AgNCO in R3m, #160
functional: r2SCAN
calculated density: 4.207 g/cm^3
mean nearest-neighbour (NN) spacing: 1.495 angstrom
a-axis lattice constant: 3.645 angstrom
lattice parameter c: 15.43 angstrom
mean Ag-site bond distance (CN = 6): 2.519 angstrom

Cs₃Pb₂I₃Cl₄ in I4/mmm, #139
functional: r2SCAN+rVV10
calculated density: 4.47 g/cm^3
decomposition energy (negative if stable): 15 meV atom⁻¹
cohesive energy: 3.16 eV/atom

CN₄S₃ in P1, #1
functional: r2SCAN+D4
calculated density: 1.92 g/cm^3
decomposition energy (negative if stable): 575 meV atom⁻¹

Ni₂F₅ in C2/c, #15
functional: r2SCAN+U
calculated density: 4.41 g/cm^3